Simulation summary

With MACE-MPA-0 (machine-learned potential), we obtain for In2Sc3N5 in C2/m a unit cell volume of 240.1 Å³ and a number of formula units Z of 2.
With r²SCAN, we obtain for ZrTiMo2Si4 in Pmm2 a cell volume of 125.5 Å³ and a number of formula units Z of 1.
Calculations on Cu2Gd in Fd-3m with MACE-MPA-0 (machine-learned potential) yield a conventional cell volume (24 atoms) of 419.1 Å³ and a volume per atom of 17.46 Å³.
Calculations on NbW3 in Pm-3m with GGA-PBE yield a volume of the unit cell (Z = 1) of 67.97 Å³.
With r²SCAN, we obtain for OsMg2H4 in Cmcm a unit-cell volume of 283.9 Å³ and a number of atoms in the cell of 28.
Calculations on TiSi4C5 in I-4m2 with vdW-DF-C09 yield a unit cell volume of 221.3 Å³, a number of atoms in the cell of 20 and a volume per atom of 11.07 Å³.
With r²SCAN, we obtain for CuIrY2C in P4/mmm a cell volume V (5 atoms) of 93.80 Å³ and a volume per atom of 18.76 Å³.
With MACE-MPA-0 (a learned potential that was trained on PBE), at its own relaxed structure and not DFT's, we obtain for Th2S3 in Pnma a unit cell volume of 464.6 Å³ and a number of formula units Z of 4.
With r²SCAN, we obtain for SrK2Si4 in Ima2 a volume of the conventional unit cell of 1630 Å³ and a number of atoms in the cell of 56.
Calculations on wurtzite-stannite CdCu2SiS4 with r²SCAN yield a cell volume V of 305.9 Å³ and a number of atoms in the cell of 16.
Calculations on NbBiCa2O6 in I4/m with r²SCAN yield a volume of the unit cell (20 atoms) of 281.8 Å³.
Calculations on SnMnBaSb in Cmcm with GGA-PBEsol yield a conventional cell volume of 438.5 Å³ and a number of formula units Z of 4.
Calculations on CuGe2N3 in Cmc21 with HSE yield a unit cell volume of 270.0 Å³ and a number of atoms in the cell of 24.
Calculations on LuAcO3 in I4/mcm with HSE yield a unit cell volume of 304.0 Å³ and a number of formula units Z of 4.
With r²SCAN, we obtain for AgZrO(AsO4) in C2/c a volume of the conventional unit cell of 448.3 Å³ and a number of formula units Z of 4.
Calculations on Al3BeLa in I4mm with r²SCAN yield a cell volume of 190.6 Å³ and a number of formula units Z of 2.
Calculations on AgNiTi2 in P4/mmm with GGA-PBEsol yield a unit cell volume (4 atoms) of 58.34 Å³.
With r²SCAN, we obtain for SnPb2O4 in P42/mbc a unit cell volume (Z = 4) of 493.4 Å³ and a volume per atom of 17.62 Å³.
With PET-OMat-S (machine-learned potential), we obtain for V2Al in Fmmm a unit cell volume (Z = 4) of 168.7 Å³.
With SevenNet-0 (machine-learned potential), we obtain for PbSb2O6-type CaSb2O6 in P-31m a cell volume V of 125.2 Å³ and a number of atoms in the cell of 9.
With r²SCAN, we obtain for AlGaCuTa in Pmmm a conventional cell volume (4 atoms) of 58.32 Å³.
Calculations on MgS2O7 in P-1 with r2SCAN+rVV10 yield a volume of the unit cell (20 atoms) of 261.0 Å³.
With HSE12, we obtain for Pt5NiTi in P4/mmm a volume of the conventional unit cell of 109.1 Å³, a number of formula units Z of 1 and a volume per atom of 15.59 Å³.
With r2SCAN+U, we obtain for PdF2-type CoF2 a volume of the unit cell of 128.6 Å³ and a number of formula units Z of 4.
Calculations on Pb3Mg2S4Se in Imm2 with GGA-PBEsol yield a conventional cell volume (20 atoms) of 601.6 Å³.
Calculations on Al8Ga6ZnIrSc16 in Fm-3m with GGA-PBEsol yield a cell volume V of 2336 Å³ and a number of atoms in the cell of 128.
With rev-vdW-DF2, we obtain for PbSiC2 in R3m a unit cell volume (hexagonal axes, Z = 6) of 358.1 Å³.
With GGA-PBEsol, we obtain for ordered Al0.25Sc0.25In0.5N in R3m a unit cell volume (hexagonal axes) of 268.0 Å³ and a number of atoms in the cell of 24.
Calculations on InHgCsCl6 in P312 with PET-OMat-S (machine-learned potential) yield a unit cell volume of 322.4 Å³, a number of atoms in the cell of 9 and a volume per atom of 35.83 Å³.
With r2SCAN+rVV10, we obtain for orthorhombic SiS2 in Ibam a unit cell volume (Z = 4) of 292.0 Å³.
Calculations on AgAuO2 in Pmmm with rMS-RPBEl yield a unit-cell volume (4 atoms) of 63.36 Å³.
With vdW-DF-C09, we obtain for CaF2-type Al2Pt a volume of the conventional unit cell (Z = 4) of 209.7 Å³.